Crystal, Symmetry, Method, Remark, Result
rhombohedral CdHfO₃, R3c, r2SCAN meta-GGA, -, "cell volume V (hexagonal axes, Z = 6) 383.0 Å³; volume per atom 12.77 Å³"
monoclinic Ag₂Cs₂KRbSb₂, Pm, r2SCAN meta-GGA, -, conventional cell volume 317.1 Å³; number of formula units Z 1
wurtzite AlP, P63mc, PET-OMat-S (machine-learned potential), -, unit cell volume (Z = 2) 83.54 Å³
Na2CdSiSeS3, P2, r2SCAN meta-GGA, -, cell volume 346.7 Å³; number of atoms in the cell 16; volume per atom 21.67 Å³
infinite-layer NdNiO₂, -, r2SCAN meta-GGA, doubtful, volume of the conventional unit cell 49.95 Å³; number of formula units Z 1
trigonal Cl₂PZr₂, P3̄m1, optB86b-vdW, -, conventional cell volume 107.0 Å³; number of formula units Z 1
hexagonal FScSe₃Zn₂, P6̄m2, rev-vdW-DF2, -, unit-cell volume (7 atoms) 125.1 Å³
tetragonal BiOS₂Y, P4/nmm, MACE-MPA-0+D3(BJ) (machine-learned potential), -, cell volume V 210.9 Å³; number of formula units Z 2; volume per atom 21.09 Å³
triclinic Br₂Cl₂I₄K₃Rb, P1, DFT (PBEsol), -, unit cell volume 470.4 Å³; number of formula units Z 1
anatase-type O₂Zr, I4₁/amd, MACE-MPA-0 (machine-learned potential), -, unit cell volume 179.9 Å³; number of formula units Z 4
rhombohedral FeTa₃Zr₂, R3̄m, BEEF-vdW, -, "unit cell volume (hexagonal axes, Z = 3) 339.2 Å³"
monoclinic C₂LiSe₂, C2/m, HSE06 hybrid DFT, -, unit cell volume (Z = 4) 433.1 Å³
rock salt CTi, Fm3̄m, BLYP, -, conventional cell volume 84.17 Å³; number of formula units Z 4
orthorhombic NiP, Cmcm, DFT (PBEsol), -, unit cell volume 94.49 Å³; number of formula units Z 4; volume per atom 11.81 Å³
monoclinic CGe₄Si₃, Pm, DFT (PBEsol), -, volume of the conventional unit cell 148.1 Å³; number of formula units Z 1
tetragonal IrO₄Ru, I4₁md, r²SCAN+rVV10, -, volume of the conventional unit cell 250.2 Å³; number of atoms in the cell 24
tetragonal Au₄Fe, I4/mmm, PET-OMat-S (machine-learned potential), -, unit cell volume 168.9 Å³; number of atoms in the cell 10
rhombohedral Mn₃O₇Zn, R3̄, MACE-MPA-0 (machine-learned potential), -, "unit cell volume (hexagonal axes, 66 atoms) 752.9 Å³; volume per atom 11.41 Å³"
monoclinic C₁₀H₁₀F₆ClN₂P, C2/m, rVV10, -, unit cell volume 685.1 Å³; number of formula units Z 2
B2 AlPd, -, MS2, -, unit-cell volume 28.24 Å³; number of atoms in the cell 2
Cd6S3Se2Te, Cm, Stillinger-Weber (force field), -, cell volume V 652.1 Å³; number of atoms in the cell 24
RuCo4Al5, P4/mmm, r2SCAN meta-GGA, -, cell volume (Z = 1) 117.1 Å³
L12 Rh₃Th, -, MS2, -, volume of the conventional unit cell 67.40 Å³; number of formula units Z 1
InAlAsBi, P3m1, optB88-vdW, -, unit cell volume (Z = 1) 126.8 Å³
orthorhombic AgBa₂O₃, Immm, HSE06 hybrid DFT, -, unit cell volume (Z = 2) 217.3 Å³
Li2CaGe, F-43m, r2SCAN meta-GGA, -, cell volume 321.8 Å³; number of formula units Z 4
Ba2Sr2Bi2S, I4/mmm, AM05, -, cell volume 552.4 Å³; number of atoms in the cell 14; volume per atom 39.46 Å³
hexagonal HgO, -, r²SCAN+D3(BJ), -, cell volume (Z = 3) 97.27 Å³
hexagonal Nb₆S₈Tl, P6̄, r2SCAN meta-GGA, -, unit cell volume (15 atoms) 276.6 Å³
monoclinic CoGe₁₃PSi₁₇, Pm, r2SCAN meta-GGA, -, volume of the unit cell (32 atoms) 662.1 Å³; volume per atom 20.69 Å³
tetragonal Al₂BPt₅, I4̄2m, r2SCAN meta-GGA, -, cell volume (Z = 2) 229.1 Å³
wurtzite OZn, -, r2SCAN meta-GGA, -, cell volume V 47.51 Å³; number of formula units Z 2